When V(Ga) in ZnGa2Se4 (zinc selenogallate) in P-42m, No. 111 (growth conditions most conducive to defect formation) is calculated with r²SCAN with HSE06 band edges (remark: further charges may be stable), the defect formation energy of the +1 charge state for E_F at the valence band edge is 0.83 eV, the defect formation energy of the 0 charge state for E_F at the valence band edge is 1.78 eV, the defect formation energy of the -1 charge state for E_F at the valence band edge is 2.87 eV, the defect formation energy of the -2 charge state for E_F at the valence band edge is 4.33 eV and the defect formation energy of the -3 charge state for E_F at the valence band edge is 6.27 eV. When Mg(i) in BaMgTe2 in Pnma, No. 62 (growth conditions most conducive to defect formation) is calculated with r²SCAN+rVV10 with HSE06 band edges (remark: further charges may be stable), the defect formation energy of the +2 charge state for E_F at the valence band edge is -1.37 eV. We ran r²SCAN with HSE06 band edges on Mg on Sm's site in Sm2CoScO6 in P21/c (in the growth that favours it most) (remark: further charges may be stable) and found that its defect formation energy of the +1 charge state for E_F at the valence band edge is 2.96 eV, its defect formation energy of the 0 charge state for E_F at the valence band edge is 2.58 eV and its defect formation energy of the -1 charge state for E_F at the valence band edge is 3.26 eV. When Li(Sn) in orthorhombic tin(II) selenide in Pnma, No. 62 (growth conditions most conducive to defect formation) is calculated with r²SCAN+rVV10 with HSE06 band edges, the defect formation energy of the +1 charge state for E_F at the valence band edge is 1.43 eV, the defect formation energy of the 0 charge state for E_F at the valence band edge is 0.82 eV and the defect formation energy of the -1 charge state for E_F at the valence band edge is 0.82 eV. When V(Cu) in Cu3POSe3 in Cm, No. 8 (4b position, fractional coordinates 0.17, 0.28, 0.59, optimal growth conditions for forming the defect) is calculated with r²SCAN with HSE06 band edges, the defect formation energy of the 0 charge state for E_F at the valence band edge is 0.03 eV and the defect formation energy of the -1 charge state for E_F at the valence band edge is 0.09 eV. We ran r²SCAN with HSE06 band edges on F on O's site in K3Ge(OH)S3·H2O in P-1 (site 2i at 0.4 0.0 0.29, in equilibrium with the phases into which the crystal would decompose) and found that its defect formation energy of the +1 charge state for E_F at the valence band edge is -0.77 eV, its defect formation energy of the 0 charge state for E_F at the valence band edge is 2.45 eV and its defect formation energy of the -1 charge state for E_F at the valence band edge is 4.20 eV. We ran r²SCAN+rVV10 with HSE06 band edges on F(Te) in MgCdTe2 in I-42d, No. 122 (growth conditions most conducive to defect formation) and found that its defect formation energy of the +1 charge state for E_F at the valence band edge is 0.43 eV, its defect formation energy of the -1 charge state for E_F at the valence band edge is 3.50 eV, its defect formation energy of the -2 charge state for E_F at the valence band edge is 6.49 eV and its defect formation energy of the -3 charge state for E_F at the valence band edge is 9.25 eV. We ran r²SCAN with HSE06 band edges on Mn(Ga) in Sr3Ga3SbSi2O14 in P321, No. 150 (growth conditions most conducive to defect formation) (remark: further charges may be stable) and found that its defect formation energy of the -3 charge state for E_F at the valence band edge is 14.90 eV and its defect formation energy of the -4 charge state for E_F at the valence band edge is 20.57 eV. We ran r²SCAN with HSE06 band edges on H(i) in Sr3GeO5 in P4/ncc, No. 130 (growth conditions most conducive to defect formation) and found that its defect formation energy of the +1 charge state for E_F at the valence band edge is -2.10 eV and its defect formation energy of the -1 charge state for E_F at the valence band edge is 4.97 eV. When Hg(i) in Hg3Se2Cl2 in I213, No. 199 (growth conditions most conducive to defect formation) is calculated with r²SCAN+rVV10 with HSE06 band edges (remark: further charges may be stable), the defect formation energy of the +2 charge state for E_F at the valence band edge is -2.30 eV, the defect formation energy of the +1 charge state for E_F at the valence band edge is -0.19 eV and the defect formation energy of the 0 charge state for E_F at the valence band edge is 1.81 eV. When Se(Sb) in anti-Ruddlesden-Popper Ca4Sb2O (growth conditions most conducive to defect formation) is calculated with r²SCAN+rVV10 with HSE06 band edges, the defect formation energy of the +1 charge state for E_F at the valence band edge is -0.75 eV and the defect formation energy of the 0 charge state for E_F at the valence band edge is 0.78 eV. When Cl(O) in UO2Cl2 (uranyl dichloride) in Pnma, No. 62 (4c site at fractional coordinates (0.3, 0.25, 0.94), chemical potentials from the compound's predicted decomposition products) is calculated with r²SCAN with HSE06 band edges, the defect formation energy of the +1 charge state for E_F at the valence band edge is -0.91 eV, the defect formation energy of the 0 charge state for E_F at the valence band edge is 0.53 eV and the defect formation energy of the -1 charge state for E_F at the valence band edge is 3.77 eV. We ran r²SCAN+rVV10 with HSE06 band edges on Mg(La) in La3ZnGaSe7 in P63, No. 173 (growth conditions most conducive to defect formation) (remark: further charges may be stable) and found that its defect formation energy of the 0 charge state for E_F at the valence band edge is 1.83 eV and its defect formation energy of the -1 charge state for E_F at the valence band edge is 2.28 eV. We ran r²SCAN with HSE06 band edges on N(S) in Zn2SeS in R3m, No. 160 (growth conditions most conducive to defect formation) and found that its defect formation energy of the +1 charge state for E_F at the valence band edge is 3.26 eV, its defect formation energy of the 0 charge state for E_F at the valence band edge is 2.73 eV and its defect formation energy of the -1 charge state for E_F at the valence band edge is 2.83 eV. We ran r²SCAN with HSE06 band edges on O(N) in distorted antiperovskite Ca3AsN (growth conditions most conducive to defect formation) (remark: further charges may be stable) and found that its defect formation energy of the +1 charge state for E_F at the valence band edge is -1.18 eV and its defect formation energy of the 0 charge state for E_F at the valence band edge is 0.51 eV. We ran r²SCAN with HSE06 band edges on N(S) in Ag2MgSiSe3S in Cm, No. 8 (growth conditions most conducive to defect formation) (remark: further charges may be stable) and found that its defect formation energy of the +1 charge state for E_F at the valence band edge is 3.25 eV, its defect formation energy of the 0 charge state for E_F at the valence band edge is 2.97 eV and its defect formation energy of the -1 charge state for E_F at the valence band edge is 3.15 eV.